Computed values

Crystal  Space group  Method  Remark  Result
NiHoSi2  Cmcm  r²SCAN  4f moments left out  magnetic moment per formula unit 0.00 μB
Mn3Ni2O8  P-1  GGA-PBE  -  net magnetic moment 5.00 μB per formula unit